Simulation summary

1. BaSr3Mg8 [P3m1, No. 156]: DFT (r2SCAN) reflectance (450 nm) 61 %, reflectance (550 nm) 62 %, reflectance (633 nm) 77 %, reflectance (650 nm) 78 %
2. NbPdAu2 [P4/mmm]: DFT (r2SCAN) reflectance (450 nm) 58 %, reflectance (550 nm) 57 %, reflectance (633 nm) 66 %, reflectance (650 nm) 67 %
3. Mg3Cu4Ge2 [P-62m, No. 189]: DFT (r2SCAN) reflectance (450 nm) 52 %, reflectance (550 nm) 67 %, reflectance (633 nm) 65 %, reflectance (650 nm) 65 %
4. Hf4RhGa [I422]: DFT (r2SCAN) reflectance (450 nm) 47 %, reflectance (550 nm) 53 %, reflectance (633 nm) 62 %, reflectance (650 nm) 64 %
5. Sc2Ir [Fd-3m, No. 227]: DFT (r2SCAN) reflectance (450 nm) 52 %, reflectance (550 nm) 56 %, reflectance (633 nm) 54 %, reflectance (650 nm) 53 %
6. ScNiRu2Ga4 [R-3m, No. 166]: DFT (r2SCAN) reflectance (450 nm) 57 %, reflectance (550 nm) 56 %, reflectance (633 nm) 56 %, reflectance (650 nm) 58 %
7. CuZr2Se4 [Fd-3m]: DFT (r2SCAN) reflectance (450 nm) 25 %, reflectance (550 nm) 36 %, reflectance (633 nm) 38 %, reflectance (650 nm) 37 %
8. LaCuGa2 [Cmcm, No. 63]: DFT (r2SCAN) reflectance (450 nm) 57 %, reflectance (550 nm) 60 %, reflectance (633 nm) 60 %, reflectance (650 nm) 59 %